Simulation summary

Formula, Functional, Shortest distance across [Å], Interface dipole [eV]
Cu3Ge (100)/K2Se (111), r2SCAN+rVV10, 3.15, 2.11